DFT results

| formula | symmetry | functional | remark | result |
|---|---|---|---|---|
| orthorhombic titanium tantalum hafnium silicide Ti₂TaHfSi₄ | Pmmm | PET-OMat-S (machine-learned potential) | - | cell volume 126.3 Å³; number of formula units Z 1; volume per atom 15.79 Å³ |
| rhombohedral Cs₈Au₃HBr₄ | R-3m | r²SCAN+rVV10 | - | cell volume (hexagonal axes) 2163 Å³; number of formula units Z 3 |
| tetragonal Li₂MgZn₄TiS₈ | P-4 | r²SCAN | - | cell volume 327.0 Å³; number of atoms in the cell 16; volume per atom 20.44 Å³ |
| VSnS3Se | Pm | r²SCAN+D3(BJ) | - | cell volume 128.3 Å³; number of formula units Z 1 |
| tetragonal Cd₂OS | I-42d | r²SCAN+U | - | cell volume (16 atoms) 324.2 Å³ |
| orthorhombic potassium niobium vanadium oxide KNbV₂O₈ | Pnma | r²SCAN+rVV10 | - | cell volume 642.2 Å³; number of atoms in the cell 48 |
| cubic scandium cobalt antimonide ScCo₂Sb | Fm-3m | GGA-PBE | - | cell volume (16 atoms) 239.8 Å³; volume per atom 14.99 Å³ |
| cubic intermetallic ZrAuTl | F-43m | r²SCAN | - | cell volume 276.7 Å³; number of formula units Z 4 |
| hexagonal intermetallic InAgZn | P-6m2 | PET-MAD-S 1.6 (machine-learned potential) | - | cell volume 56.49 Å³; number of atoms in the cell 3; volume per atom 18.83 Å³ |
| Zr4NiPdGe2Si2 | Cm | r²SCAN | - | cell volume 338.7 Å³; number of atoms in the cell 20 |
| monoclinic CsSiH₂ | C2 | GGA-PBEsol | - | cell volume 415.2 Å³; number of atoms in the cell 16 |
| tetragonal intermetallic ZrTi₇Au₂Ag₂ | I4mm | EAM (force field) | doubtful: it relaxed to a cell whose proportions differ from the given one's by over 8% | cell volume 442.1 Å³; number of formula units Z 2 |
| orthorhombic LaNi₂PC | Cmcm | r²SCAN | - | cell volume 282.7 Å³; number of atoms in the cell 20 |
| orthorhombic calcium rhodium cobalt boride Ca₂Rh₃Co₂B₄ | Fmmm | r²SCAN | - | cell volume 554.8 Å³; number of formula units Z 4 |
| orthorhombic copper mercury aluminum telluride CuHg₂AlTe₄ | Pmn2₁ | r²SCAN | - | cell volume 497.8 Å³; number of formula units Z 2 |
| orthorhombic thallium nickel selenide Tl₂Ni₃Se₄ | Fmmm | HSE06 | - | cell volume 843.2 Å³; number of formula units Z 4 |
| tetragonal intermetallic Ti₄Rh₅Cu | P4/mmm | r²SCAN | - | cell volume 143.2 Å³; number of formula units Z 1 |
| triclinic ZnGeF₄ | P-1 | r²SCAN | - | cell volume 168.0 Å³; number of formula units Z 2; volume per atom 14.00 Å³ |
| B2 CoAl | Pm-3m | RPBE | - | cell volume 23.69 Å³; number of atoms in the cell 2 |
| monoclinic H₄MgCdO₄ | C2/m | r²SCAN+rVV10 | - | cell volume 175.9 Å³; number of atoms in the cell 20; volume per atom 8.793 Å³ |
| orthorhombic lithium zinc chloride LiZnCl₃ | Cmc2₁ | r²SCAN+rVV10 | - | cell volume 425.6 Å³; number of formula units Z 4; volume per atom 21.28 Å³ |
| tetragonal intermetallic FeRu₃Al₄ | P4/mmm | GGA-PBEsol | - | cell volume 102.5 Å³; number of formula units Z 1 |
| orthorhombic Au₃AsTe₄ | Pmn2₁ | r²SCAN+rVV10 | - | cell volume (16 atoms) 476.6 Å³; volume per atom 29.79 Å³ |
| SiN2O7 | P63/m | MACE-MPA-0 (machine-learned potential) | - | cell volume (20 atoms) 203.8 Å³ |